| crystal | space group | functional | result |
|---|---|---|---|
| MgIn2Se2Te2 | C2 | AM05 | volume of the unit cell 451.3 Å³; number of atoms in the cell 14 |
| TaMo4C5 | P6_3/mmc | r2SCAN | volume of the unit cell 210.2 Å³; number of formula units Z 2 |
| Rb2CdSiSe4 | I-42m | r2SCAN+rVV10 | volume of the unit cell 457.8 Å³; number of formula units Z 2; volume per atom 28.61 Å³ |
| PtTh2N2 | P-3m1 | r2SCAN | volume of the unit cell (5 atoms) 98.40 Å³; volume per atom 19.68 Å³ |
| COTe | R3m | vdW-DF3-opt1 | volume of the unit cell (hexagonal axes) 230.0 Å³; number of atoms in the cell 9 |
| LaFe3Pt2 | P6/mmm | r2SCAN | volume of the unit cell 104.3 Å³; number of formula units Z 1 |
| Ta2CrOs | Fm-3m | r2SCAN | volume of the unit cell (16 atoms) 245.3 Å³ |
| BaCuSi2 | Cmcm | HSE06 | volume of the unit cell (Z = 4) 341.8 Å³ |
| HfO2 | C2/m | LDA | volume of the unit cell 336.2 Å³; number of atoms in the cell 24; volume per atom 14.01 Å³ |
| Nd2NiO4 | I4/mmm | PBEsol | volume of the unit cell 173.6 Å³; number of atoms in the cell 14 |
| Ce2SnPbO6 | R3 | MACE-MPA-0+D3(BJ) (machine-learned potential) | volume of the unit cell (hexagonal axes, Z = 3) 498.6 Å³ |
| Co3PdC | Pm-3m | MACE-MPA-0 (machine-learned potential) | volume of the unit cell 53.14 Å³; number of atoms in the cell 5 |
| Mg5Ga2 | Ibam | r2SCAN | volume of the unit cell 561.7 Å³; number of atoms in the cell 28 |
| TiCo | Cmcm | SevenNet-0 (machine-learned potential) | volume of the unit cell 214.2 Å³; number of formula units Z 8 |
| CaRhPtGe2 | I-4m2 | r2SCAN | volume of the unit cell (Z = 2) 181.1 Å³ |
| ScZr2HgN | P4/mmm | LDA | volume of the unit cell 84.54 Å³; number of atoms in the cell 5 |
| Sc3Au2Al4 | C2/m | r2SCAN+SOC | volume of the unit cell (18 atoms) 330.2 Å³; volume per atom 18.34 Å³ |
| Hf2FeSi | Amm2 | PBEsol | volume of the unit cell 129.9 Å³; number of formula units Z 2 |
| Rb2NaRhF6 | Fm-3m | vdW-DF-cx | volume of the unit cell 613.5 Å³; number of formula units Z 4 |
| InGaAlSb3 | Imm2 | PBEsol | volume of the unit cell 369.2 Å³; number of atoms in the cell 12 |
| Ag2CuGaF6 | C2/m | PBEsol+D3(BJ) | volume of the unit cell 260.7 Å³; number of formula units Z 2 |
| TaReS2Se2 | P3m1 | HSE06+D3(BJ) | volume of the unit cell 110.1 Å³; number of formula units Z 1 |
| NbAl5 | R-3c | MACE-MPA-0 (machine-learned potential) | volume of the unit cell (hexagonal axes) 570.9 Å³; number of formula units Z 6 |
| Ga7AlAs8 | P3m1 | PET-OMAD-S (machine-learned potential) | volume of the unit cell 363.9 Å³; number of formula units Z 1 |
| Cu2SnAs2 | I-42d | PBEsol | volume of the unit cell (20 atoms) 403.7 Å³ |
| Mg5TeSe4 | Immm | r2SCAN | volume of the unit cell 431.7 Å³; number of formula units Z 2 |
| K2PtCl6-type Rb2WCl6 | - | LDA | volume of the unit cell (36 atoms) 844.3 Å³ |
| ZrRu4Sn3 | I4/mmm | r2SCAN | volume of the unit cell (16 atoms) 264.5 Å³ |
| PbBi2S4 | R-3m | r2SCAN+rVV10 | volume of the unit cell (hexagonal axes) 549.4 Å³; number of formula units Z 3 |
| (CPSF6)(C2PF6)(C2SF6)14 | P1 | r2SCAN+rVV10 | volume of the unit cell 1869 Å³; number of formula units Z 1; volume per atom 12.98 Å³ |
| CaF2 | Fm-3m | rev-vdW-DF2 | volume of the unit cell (12 atoms) 163.8 Å³; volume per atom 13.65 Å³ |
| Ni3TiTe5 | P2_1/m | r2SCAN+rVV10 | volume of the unit cell (Z = 8) 1655 Å³; volume per atom 22.99 Å³ |